First-principles data

DFT (r2SCAN) run on SrTe3O8 (C2/c) finished: r2SCAN Boltzmann-transport lattice thermal conductivity κ_l along the best-conducting direction at room temperature = 6.52 W/mK
DFT (r2SCAN) run on Cu2MgSiTe4 (I-42m) finished: r2SCAN Boltzmann-transport lattice thermal conductivity κ_l along the best-conducting direction at room temperature = 6.61 W/mK
DFT (r2SCAN) run on ZnGa2GeN4 (I-42m), temperature: 300, grain: 20 finished: r2SCAN Boltzmann-transport lattice thermal conductivity κ_l along the best-conducting direction at room temperature = 91.99 W/mK, r2SCAN-BTE orientationally averaged lattice thermal conductivity at room temperature in the isotopically pure limit = 98.18 W/mK, four-phonon scattering fraction for heat-carrying modes at room temperature from the Boltzmann transport equation with r2SCAN = 3.4 %, cutoff MFP giving half of the total lattice thermal conductivity at room temperature by the BTE with the r2SCAN meta-GGA = 353.6 nm, κ_L along a at room temperature (BTE, r2SCAN) = 87.01 W/mK, lattice thermal cond. κ_latt ∥ b (T = 300 K, r2SCAN, Boltzmann eq.) = 87.01 W/mK
DFT (r2SCAN) run on LaAsO4 (I41/amd), temperature: 300 finished: r2SCAN Boltzmann-transport lattice thermal conductivity κ_l along the best-conducting direction at room temperature = 11.78 W/mK, r2SCAN-BTE orientationally averaged lattice thermal conductivity at room temperature in the isotopically pure limit = 9.23 W/mK, four-phonon scattering fraction for heat-carrying modes at room temperature from the Boltzmann transport equation with r2SCAN = 5.7 %, cutoff MFP giving half of the total lattice thermal conductivity at room temperature by the BTE with the r2SCAN meta-GGA = 32.2 nm, κ_L along a at room temperature (BTE, r2SCAN) = 7.94 W/mK, lattice thermal cond. κ_latt ∥ b (T = 300 K, r2SCAN, Boltzmann eq.) = 7.94 W/mK
DFT (r2SCAN) run on Ga2AlN3 (Imm2) finished: r2SCAN Boltzmann-transport lattice thermal conductivity κ_l along the best-conducting direction at room temperature = 149.86 W/mK